Computed values

Cu2FeGeSe4 (#31)
functional: PBEsol
remark: not the ground state
magnetic moment per formula unit: 3.77 μB

Tb2O3 (terbium oxide) (#15)
functional: r2SCAN
remark: 4f moments left out
total spin moment per formula unit: 0.00 μB

YCu2Te3 (C2/m)
functional: r2SCAN
total spin moment: 0.00 μB per formula unit

antifluorite Sr2Si
functional: HSE06
magnetic moment: 0.00 μB/formula unit